## CaAgAu2Zn2 (P-3m1)
r²SCAN results
energy above the convex hull: 8 meV per atom
E_coh: 2.90 eV/atom
density of states at the Fermi level: 0.33 per eV per atom
band value of the electronic specific heat coefficient: 4.68 mJ/(mol K²)
density ρ: 9.74 g/cc
SOC-corrected formation energy: -0.457 eV/atom

## Ta2RuB2 (P4/mnc)
r²SCAN results
energy above the convex hull: 31 meV per atom
E_coh: 7.65 eV/atom
density of states at the Fermi level: 0.44 per eV per atom
band value of the electronic specific heat coefficient: 5.20 mJ/(mol K²)
density ρ: 13.69 g/cc
SOC-corrected formation energy: -0.736 eV/atom

## Zr4AgAu3 (P4mm)
r²SCAN results
energy above the convex hull: 0.0 meV per atom
E_coh: 4.97 eV/atom
density of states at the Fermi level: 0.52 per eV per atom
band value of the electronic specific heat coefficient: 9.92 mJ/(mol K²)
density ρ: 11.09 g/cc
SOC-corrected formation energy: -0.505 eV/atom

## MnIBr4 (C2/c)
r²SCAN+U+rVV10 results
energy above the convex hull: 80 meV per atom
density of states at the Fermi level: 0.38 per eV per atom
band value of the electronic specific heat coefficient: 5.34 mJ/(mol K²)
density ρ: 4.22 g/cc
SOC-corrected formation energy: -0.581 eV/atom